Computed values

formula	symmetry	functional	result
monoclinic CdNiCl<sub>4</sub>	No. 12	rVV10	volume of the conventional unit cell 269.2 Å³; number of atoms in the cell 12; volume per atom 22.44 Å³
tetragonal LaPd<sub>2</sub>Ge<sub>2</sub>	No. 139	PBE	cell volume 198.2 Å³; number of atoms in the cell 10
tetragonal CrSnSbO<sub>6</sub>	No. 102	r2SCAN+U	cell volume 202.1 Å³; number of atoms in the cell 18
cubic YCd<sub>2</sub>In	No. 225	PBEsol	volume of the conventional unit cell 365.3 Å³; number of formula units Z 4
monoclinic rubidium triborate	No. 15	r2SCAN	cell volume 779.8 Å³; number of formula units Z 8
2H-tin disulfide	No. 164	r2SCAN+D3(BJ)	unit cell volume 68.78 Å³; number of atoms in the cell 3
monoclinic PtPd<sub>3</sub>Se<sub>8</sub>	No. 12	rVV10	volume of the unit cell 509.4 Å³; number of formula units Z 2
MgZn2-type ScOs<sub>2</sub>	-	PET-OMat-S (machine-learned potential)	unit cell volume (Z = 4) 202.1 Å³